vdW-DF3-opt2 run on Ag₃CuIn₂ (Pm) finished: volume of the unit cell = 107.4 Å³, number of atoms in the cell = 6
rVV10 run on Si₃Te₄ (R3̄m) finished: cell volume V (hexagonal axes, 21 atoms) = 568.0 Å³
r2SCAN+U run on Rb₂NpSi₃O₉ (P6₃/m) finished: unit-cell volume (30 atoms) = 476.1 Å³
r2SCAN run on CaTiSeO₆ (P312) finished: conventional cell volume (9 atoms) = 108.6 Å³, volume per atom = 12.06 Å³
PBEsol run on BaCa₂P₂ (P3̄m1) (remark: doubtful: it relaxed to a cell whose proportions differ from the given one's by over 8%) finished: unit cell volume = 149.2 Å³, number of formula units Z = 1, volume per atom = 29.85 Å³
r2SCAN+rVV10 run on Y₂O₂(O₂) (C2/m) finished: unit cell volume = 152.8 Å³, number of formula units Z = 2, volume per atom = 12.73 Å³
mBEEF run on Hf₂ZrSiO₈ (P4̄2m) finished: cell volume (12 atoms) = 124.3 Å³
r2SCAN run on Rh₄Zn₃Sb (I4/mmm) finished: cell volume V (Z = 2) = 225.8 Å³, volume per atom = 14.12 Å³
revPBE run on LaYGa2O6 (P4/mmm) finished: cell volume = 118.5 Å³, number of formula units Z = 1, volume per atom = 11.85 Å³
r2SCAN run on Fe₅Si₃ (I4₁/amd) finished: cell volume V (Z = 4) = 332.2 Å³
PET-MAD-S 1.6 (machine-learned potential) run on Pt₄Pd₄ZnAg (C2/m) finished: volume of the unit cell = 302.9 Å³, number of formula units Z = 2
SevenNet-l3i5 (machine-learned potential) run on Sn4S7Te (R3m) finished: volume of the conventional unit cell (hexagonal axes) = 926.7 Å³, number of formula units Z = 3
SOGGA run on Hg₄O₂TeS (Cm) finished: cell volume V = 343.1 Å³, number of atoms in the cell = 16, volume per atom = 21.45 Å³
MACE-MPA-0+D3(BJ) (machine-learned potential) run on O3-nickel dioxide finished: unit cell volume (hexagonal axes, Z = 3) = 92.73 Å³
HSE06 run on Gd4C2H2Se (R-3m) finished: cell volume (hexagonal axes, Z = 3) = 471.7 Å³
LDA run on GaAl₂P₂As (P3m1) finished: unit cell volume (Z = 1) = 124.5 Å³